Ti4Ir3Cu (Fmmm) / r2SCAN meta-GGA / formation energy: -0.75 eV atom⁻¹
L12 VRh3, uniaxial strain ε = +1.5% along [111] / HSE12 / lowest optical phonon frequency at Γ (imaginary shown as negative): 94.86 cm⁻¹